| formula | symmetry | experiment | theory | result |
|---|---|---|---|---|
| WCo3 | I4/mmm | - | r²SCAN | energy above the convex hull 137 meV per atom; cohesive energy of the solid 5.40 eV atom⁻¹; DOS at the Fermi level 0.57 per eV per atom; bare Sommerfeld coefficient 5.36 mJ/(mol K²); density 13.01 g/cc; ΔHf (incl. SOC) 0.142 eV atom⁻¹ |
| La2Ir4InSn3 | P-4m2 | - | r²SCAN | energy above the convex hull 13 meV per atom; cohesive energy of the solid 5.50 eV atom⁻¹; DOS at the Fermi level 0.66 per eV per atom; bare Sommerfeld coefficient 15.6 mJ/(mol K²); density 11.5 g/cc; ΔHf (incl. SOC) -0.638 eV atom⁻¹ |
| Ba6PTe2I3 | C2/m | - | r2SCAN+rVV10 | energy above the convex hull 0.0 meV per atom; cohesive energy of the solid 4.02 eV atom⁻¹; DOS at the Fermi level 0.39 per eV per atom; bare Sommerfeld coefficient 10.9 mJ/(mol K²); density 4.98 g/cc; ΔHf (incl. SOC) -1.822 eV atom⁻¹ |
| Au3ZnSb2 | I4/mmm | - | r²SCAN | energy above the convex hull 111 meV per atom; cohesive energy of the solid 2.81 eV atom⁻¹; DOS at the Fermi level 0.41 per eV per atom; bare Sommerfeld coefficient 5.82 mJ/(mol K²); density 11.38 g/cc; ΔHf (incl. SOC) -0.006 eV atom⁻¹ |
| TlAg3Br6Cl2 | C2/m | - | r2SCAN+rVV10 | energy above the convex hull 35 meV per atom; cohesive energy of the solid 2.42 eV atom⁻¹; DOS at the Fermi level 0.73 per eV per atom; bare Sommerfeld coefficient 20.6 mJ/(mol K²); density 5.56 g/cc; ΔHf (incl. SOC) -0.464 eV atom⁻¹ |
| BiTiSe2 | P2/c | - | r²SCAN | energy above the convex hull 70 meV per atom; cohesive energy of the solid 3.91 eV atom⁻¹; DOS at the Fermi level 0.50 per eV per atom; bare Sommerfeld coefficient 4.68 mJ/(mol K²); density 6.94 g/cc; ΔHf (incl. SOC) -0.911 eV atom⁻¹ |
| Sc8Cu2Ga | C2/m | - | r²SCAN | energy above the convex hull 97 meV per atom; cohesive energy of the solid 4.06 eV atom⁻¹; DOS at the Fermi level 0.78 per eV per atom; bare Sommerfeld coefficient 20.2 mJ/(mol K²); density 4.01 g/cc |
| CuTcI6 | C2/m | - | r2SCAN+rVV10 | energy above the convex hull 51 meV per atom; cohesive energy of the solid 2.58 eV atom⁻¹; DOS at the Fermi level 0.35 per eV per atom; bare Sommerfeld coefficient 6.72 mJ/(mol K²); density 5.67 g/cc; ΔHf (incl. SOC) -0.142 eV atom⁻¹ |
| Rb3Pa2H2O5 | I4/mmm | - | r²SCAN | energy above the convex hull 40 meV per atom; cohesive energy of the solid 5.22 eV atom⁻¹; DOS at the Fermi level 0.87 per eV per atom; bare Sommerfeld coefficient 24.7 mJ/(mol K²); density 5.75 g/cc; ΔHf (incl. SOC) -2.414 eV atom⁻¹ |
| NiIrZnIn | F-43m | - | r²SCAN | energy above the convex hull 79 meV per atom; cohesive energy of the solid 4.07 eV atom⁻¹; DOS at the Fermi level 0.41 per eV per atom; bare Sommerfeld coefficient 3.88 mJ/(mol K²); density 12.34 g/cc; ΔHf (incl. SOC) -0.151 eV atom⁻¹ |
| SrPdPt4 | P-6m2 | - | r²SCAN | energy above the convex hull 0.0 meV per atom; cohesive energy of the solid 5.36 eV atom⁻¹; DOS at the Fermi level 0.58 per eV per atom; bare Sommerfeld coefficient 8.16 mJ/(mol K²); density 14.51 g/cc; ΔHf (incl. SOC) -0.569 eV atom⁻¹ |
| TiRh6Al | P4/mmm | - | r²SCAN | energy above the convex hull 42 meV per atom; cohesive energy of the solid 5.71 eV atom⁻¹; DOS at the Fermi level 0.80 per eV per atom; bare Sommerfeld coefficient 15.04 mJ/(mol K²); density 10.41 g/cc |
| La2Mn2Ni15 | R-3m | - | r²SCAN | energy above the convex hull 45 meV per atom; cohesive energy of the solid 4.61 eV atom⁻¹; DOS at the Fermi level 0.77 per eV per atom; bare Sommerfeld coefficient 34.4 mJ/(mol K²); density 8.47 g/cc |
| La2ZnSn | P4/mmm | - | r²SCAN | energy above the convex hull 104 meV per atom; cohesive energy of the solid 3.74 eV atom⁻¹; DOS at the Fermi level 0.60 per eV per atom; bare Sommerfeld coefficient 5.60 mJ/(mol K²); density 6.63 g/cc; ΔHf (incl. SOC) -0.596 eV atom⁻¹ |
| CrRh2Pd | R-3m | - | r²SCAN | energy above the convex hull 80 meV per atom; cohesive energy of the solid 4.69 eV atom⁻¹; DOS at the Fermi level 0.87 per eV per atom; bare Sommerfeld coefficient 8.16 mJ/(mol K²); density 10.89 g/cc |
| Rh2CuSb | I4/mmm | - | r²SCAN | energy above the convex hull 0.0 meV per atom; cohesive energy of the solid 4.65 eV atom⁻¹; DOS at the Fermi level 0.32 per eV per atom; bare Sommerfeld coefficient 3.04 mJ/(mol K²); density 11.12 g/cc; ΔHf (incl. SOC) -0.310 eV atom⁻¹ |
| Ca3CuAl4 | Pmmn | - | r²SCAN | energy above the convex hull 50 meV per atom; cohesive energy of the solid 3.34 eV atom⁻¹; DOS at the Fermi level 0.46 per eV per atom; bare Sommerfeld coefficient 8.72 mJ/(mol K²); density 2.50 g/cc |
| MoGeAs | C2/m | - | r²SCAN | energy above the convex hull 55 meV per atom; cohesive energy of the solid 4.29 eV atom⁻¹; DOS at the Fermi level 0.11 per eV per atom; bare Sommerfeld coefficient 0.78 mJ/(mol K²); density 8.00 g/cc |
| Sc2CoIn8 | P4/mmm | - | r²SCAN | energy above the convex hull 0.0 meV per atom; cohesive energy of the solid 3.20 eV atom⁻¹; DOS at the Fermi level 0.39 per eV per atom; bare Sommerfeld coefficient 10.0 mJ/(mol K²); density 7.48 g/cc |
| Ag2SbTe2Se | Cmc21 | - | r2SCAN+rVV10 | energy above the convex hull 115 meV per atom; cohesive energy of the solid 2.83 eV atom⁻¹; DOS at the Fermi level 0.60 per eV per atom; bare Sommerfeld coefficient 8.46 mJ/(mol K²); density 6.35 g/cc; ΔHf (incl. SOC) -0.026 eV atom⁻¹ |
| Ti2InC | P63/mmc | density = 6.2 g/cm³ (theoretical density from lattice parameters) | r²SCAN | energy above the convex hull 0.0 meV per atom; cohesive energy of the solid 5.64 eV atom⁻¹; DOS at the Fermi level 0.28 per eV per atom; bare Sommerfeld coefficient 2.64 mJ/(mol K²); density 6.16 g/cc |
| LuSi | Cmcm | density = 8.461 g/cm³ (X-ray) | r²SCAN | energy above the convex hull 0.0 meV per atom; cohesive energy of the solid 5.35 eV atom⁻¹; DOS at the Fermi level 0.42 per eV per atom; bare Sommerfeld coefficient 1.98 mJ/(mol K²); density 8.50 g/cc |
| Ba6AsTe2Cl3 | C2/m | - | r2SCAN+rVV10 | energy above the convex hull 18 meV per atom; cohesive energy of the solid 4.23 eV atom⁻¹; DOS at the Fermi level 0.36 per eV per atom; bare Sommerfeld coefficient 10.3 mJ/(mol K²); density 4.80 g/cc; ΔHf (incl. SOC) -2.119 eV atom⁻¹ |
| LaNi6Al6 | Immm | - | r²SCAN | energy above the convex hull 121 meV per atom; cohesive energy of the solid 4.63 eV atom⁻¹; DOS at the Fermi level 0.56 per eV per atom; bare Sommerfeld coefficient 17.3 mJ/(mol K²); density 6.03 g/cc |